DFT results

lithium lanthanum silver telluride (LiLaAgTe4) [P4/nmm] was studied in r2SCAN+rVV10, where its K_0 equals 35 GPa.

zirconium nickel arsenide (Zr3Ni4As4) [Pm] was studied in DFT-r2SCAN, where its K_0 equals 144 GPa.

Within DFT-PBEsol, GaAl4BP6 [P3m1] (on the lattice of GaAl4BAs6) is found to have a K_0 of 53 GPa.

the Lu-Ni-Au compound Lu3Ni2Au [P4/mmm] was studied in MACE-MPA-0 (machine-learned potential), where its K_0 equals 86 GPa.

Within MACE-MPA-0+D3(BJ) (machine-learned potential), ordered Mg0.5Cd0.5Te0.25S0.75 [Cm] is found to have a K_0 of 50 GPa.

Within DFT-r2SCAN, ReP4 [Pbca] is found to have a K_0 of 164 GPa.

Within DFT-PBEsol, Zr3PtRhPdAlIn2 [Pm] is found to have a K_0 of 148 GPa.

CuIn2PSe2 [I-4m2] was studied in DFT-PBEsol, where its K_0 equals 64 GPa.

MoB2S4 [R-3m] was studied in r2SCAN+rVV10, where its K_0 equals 59 GPa.

lanthanum tungsten boride (LaW2B6) [Immm] was studied in DFT-r2SCAN, where its K_0 equals 250 GPa.

Within DFT-r2SCAN, Sr2Cr3As2O2 [I4/mmm] is found to have a K_0 of 76 GPa.

ordered LaSn0.25Si0.75 [Cm] was studied in DFT-r2SCAN, where its K_0 equals 64 GPa.

Within DFT-r2SCAN, ZnGa2TeS3 [P1] is found to have a K_0 of 48 GPa.

Within DFT-PBEsol, the La-Au-In-Ag compound La2Au8InAg [P-4m2] (1 + 1 superlattice) is found to have a K_0 of 121 GPa.

zirconium nickel germanide (Zr3NiGe3) [C2/m] was studied in DFT-r2SCAN, where its K_0 equals 145 GPa.

Within DFT-PBEsol, Mg3HgS2SeTe [Cm] is found to have a K_0 of 48 GPa.

Within MACE-MPA-0 (machine-learned potential), the W-Cu-Al compound WCu2Al [P4mm] is found to have a K_0 of 189 GPa.

Within SG4, half-Heusler ZrNiGe [F-43m] is found to have a K_0 of 153 GPa.

Within DFT-r2SCAN, calcium vanadium nitride (Ca3VN3) [Cmcm] is found to have a K_0 of 94 GPa.

Within DFT-r2SCAN, strontium palladium copper arsenide (Sr2PdCuAs2) [P-6m2] is found to have a K_0 of 68 GPa.

Within DFT-PBEsol, strontium indium oxide (Sr3InO) [P63/mmc] is found to have a K_0 of 34 GPa.

the Fe-Zn compound FeZn5 [Cmmm] was studied in DFT-r2SCAN, where its K_0 equals 109 GPa.

AgAlGeS4 [P1] was studied in PET-MAD-S 1.6 (machine-learned potential), where its K_0 equals 33 GPa.

barium thorium oxide (BaThO3) [R-3] was studied in r2SCAN+rVV10, where its K_0 equals 86 GPa.